Computed values

| Crystal | Space group | Method | Result |
|---|---|---|---|
| BaAs | P-6m2 | r2SCAN+rVV10 | linear pressure coefficient of Eg -14.3 meV/GPa; calculated volumetric deformation potential of the energy gap 0.49 eV; calculated dE_g^dir/d ln V 2.30 eV; bulk modulus −V(∂P/∂V) 34.7 GPa |
| GaAlP2 | I-42d | DFT (r2SCAN) | linear pressure coefficient of Eg -21.0 meV/GPa; calculated volumetric deformation potential of the energy gap 1.87 eV; calculated dE_g^dir/d ln V 1.87 eV; bulk modulus −V(∂P/∂V) 89.3 GPa |
| Rb3PdH5 | P4/mbm | DFT (r2SCAN) | linear pressure coefficient of Eg -83.1 meV/GPa; calculated volumetric deformation potential of the energy gap 1.33 eV; calculated dE_g^dir/d ln V 1.33 eV; bulk modulus −V(∂P/∂V) 16.0 GPa |
| Ba6Ni5O15 | R32 | r2SCAN+U | linear pressure coefficient of Eg -0.1 meV/GPa; calculated volumetric deformation potential of the energy gap 0.01 eV; calculated dE_g^dir/d ln V 0.23 eV; d(log moment)/d(log volume) 0.25; bulk modulus −V(∂P/∂V) 108 GPa |